First-principles data

Mg3WO6 (01-12) [R-3]
functional: r²SCAN+U
E_vac − E_VBM: 6.22 eV

scheelite-type lutetium(III) phosphate (001), 8.2 Å slab
functional: r²SCAN+rVV10
E_vac − E_VBM: 7.62 eV

Ge3SeS2 (001) [P2_1/m], top layer S, then Ge, from the bulk band edges
functional: HSE06
E_vac − E_VBM: 5.16 eV

ordered Hf0.5Zr0.5S1.5Te0.5 [Pm], freestanding sheet, layer count 1
functional: HSE06+D3
E_vac − E_VBM: 5.44 eV

KAlSi3O8 (-111) [P-1]
functional: r²SCAN
E_vac − E_VBM: 6.03 eV

YAgOTe (102) [P4/nmm]
functional: r²SCAN
E_vac − E_VBM: 4.00 eV

sinhalite (MgAlBO4), (121) surface, top layer O (out of Mg2BO3), then a half-occupied layer of O, 3 O, Mg2BO2 (out of Mg2BO3) and Al4B2O2, from the bulk band edges
functional: HSE06
E_vac − E_VBM: 9.06 eV

In3GaPSb3 [R3m], (11-20) surface, 6.6 Å film
functional: r²SCAN
E_vac − E_VBM: 4.96 eV

CaMg2S3 (10-10) [P-3m1], 9.8 Å slab
functional: LDA
E_vac − E_VBM: 4.55 eV

La3Os2O10 (111) [C2/m], top layer a half-occupied layer of O, then O, O, La, OsO, O and O, from the bulk band edges
functional: HSE06
E_vac − E_VBM: 5.78 eV

barium hafnium sulfide (001) [Pnma], top layer 2 S, then S, from the bulk band edges
functional: HSE06
E_vac − E_VBM: 6.65 eV

BaCa2Te3 [P-3m1], (10-10) surface, ending in half a plane of BaTe over CaTe, from the bulk band edges
functional: r²SCAN+rVV10
E_vac − E_VBM: 4.42 eV

ethylenediammonium tetrachlorocadmate (100) [P2_1/c], top layer Cl, then Cd, from the bulk band edges
functional: r²SCAN+rVV10
E_vac − E_VBM: 7.53 eV

barium ethanedioate (-112) [P-1], top layer 2 O (out of BaO2), then Ba (out of BaO2) and O, from the bulk band edges
functional: r²SCAN
E_vac − E_VBM: 6.88 eV

ordered HfS0.5Se1.5 [P2_1/m], freestanding sheet, layer count 1
functional: r²SCAN+D3(BJ)
E_vac − E_VBM: 6.01 eV

ordered MgSe0.5Te0.5 (110) [P4/mmm], 17.1 Å slab
functional: HSEsol
E_vac − E_VBM: 5.64 eV